| crystal | symmetry | theory | result |
|---|---|---|---|
| Ni4Mo3WO16 | C2 | r²SCAN | unit cell volume 505.9 Å³; number of formula units Z 2 |
| PbMg3S2Se2 | Cmmm | PBEsol | unit cell volume 338.3 Å³; number of atoms in the cell 16 |
| V6MoFe5 | Immm | r²SCAN | unit cell volume (24 atoms) 311.3 Å³ |
| PbHfSb2S2 | P4mm | r²SCAN | unit cell volume 147.4 Å³; number of atoms in the cell 6 |
| Pb2In2STe4 | P-3m1 | rev-vdW-DF2 | cell volume V 279.5 Å³; number of formula units Z 1 |
| Li2SiO3 | Cmc21 | HSE06 | volume of the conventional unit cell 235.2 Å³; number of formula units Z 4; volume per atom 9.800 Å³ |
| Pd4Zn2CdSn | P4/mmm | PBEsol | conventional cell volume 123.5 Å³; number of atoms in the cell 8; volume per atom 15.44 Å³ |
| Hf3TaNi2 | Fmm2 | PBEsol | conventional cell volume (24 atoms) 399.2 Å³ |
| Be2SnSiPAs3 | P1 | HSE06 | unit-cell volume 158.2 Å³; number of formula units Z 1 |
| antiperovskite Sc3AlC | - | PET-OMAD-S (machine-learned potential) | cell volume (Z = 1) 89.14 Å³ |
| MoSeTe | P63mc | LDA | cell volume V 132.3 Å³; number of atoms in the cell 6 |
| Ba7Al4Si9 | Fmm2 | r²SCAN | unit-cell volume (Z = 4) 2254 Å³; volume per atom 28.17 Å³ |
| MnHfF6 | C2/m | r2SCAN+U+rVV10 | unit-cell volume (Z = 2) 218.6 Å³ |
| Mo2GeSi3 | Amm2 | SevenNet-0 (machine-learned potential) | volume of the unit cell 168.9 Å³; number of formula units Z 2; volume per atom 14.08 Å³ |
| LaGe2TaO8 | I-4 | PET-MAD-S 1.6 (machine-learned potential) | unit cell volume (24 atoms) 271.1 Å³ |
| ReSSe | P63mc | rev-vdW-DF2 | unit-cell volume (Z = 2) 111.1 Å³ |
| Sn7PbO12 | P1 | r²SCAN | volume of the unit cell (Z = 1) 287.3 Å³; volume per atom 14.37 Å³ |
| Hg2AuBi | F-43m | r²SCAN | volume of the unit cell 385.8 Å³; number of formula units Z 4; volume per atom 24.11 Å³ |
| CaCr2O7 | P21 | r2SCANh | unit cell volume 378.8 Å³; number of atoms in the cell 20 |
| NaNi2ScO6 | Cc | r2SCAN+U+rVV10 | unit cell volume (40 atoms) 482.4 Å³; volume per atom 12.06 Å³ |
| ordered Ta0.75Nb0.25SbO | P1 | MACE-MPA-0 (machine-learned potential) | volume of the conventional unit cell 219.8 Å³; number of atoms in the cell 12 |
| Ag8Zn16B8O31Te | Cm | r2SCANh | cell volume 1368 Å³; number of formula units Z 2; volume per atom 10.69 Å³ |
| IrCo2Al3 | P4/mmm | r²SCAN | conventional cell volume 72.48 Å³; number of formula units Z 1 |
| V3Sb2Se3 | P-62m | PBEsol | conventional cell volume 155.6 Å³; number of atoms in the cell 8 |
| InHOSe | P21/m | MACE-MPA-0+D3(BJ) (machine-learned potential) | unit-cell volume (8 atoms) 137.2 Å³ |
| CuSbSe2O8 | Pm | MACE-MPA-0 (machine-learned potential) | cell volume V (Z = 1) 190.2 Å³ |
| La2SnBi | Cmcm | r2SCAN+rVV10 | unit cell volume 548.3 Å³; number of formula units Z 4 |
| Bi2O2Se | Pnma | r2SCAN+rVV10 | unit cell volume 396.2 Å³; number of formula units Z 4 |
| Ca5Cr2BiO10 | I4/mmm | PBE+U | volume of the unit cell (36 atoms) 474.8 Å³ |
| Sc2GeTe | R3m | PBEsol | unit-cell volume (hexagonal axes) 272.4 Å³; number of formula units Z 3 |
| SiP | R-3m | r2SCAN+D3(BJ) | unit cell volume (hexagonal axes, 12 atoms) 242.2 Å³ |
| ordered Lu2Si0.5Ge1.5O7 | R-3m | SevenNet-0 (machine-learned potential) | unit cell volume (hexagonal axes) 706.3 Å³; number of atoms in the cell 66 |